DFT results

Hf₄GaGe in I422 by r2SCAN meta-GGA -> unit-cell volume (Z = 2) 232.7 Å³, volume per atom 19.39 Å³
wurtsalt ZnZrN₂ by r2SCAN+rVV10 -> unit-cell volume (Z = 1) 48.88 Å³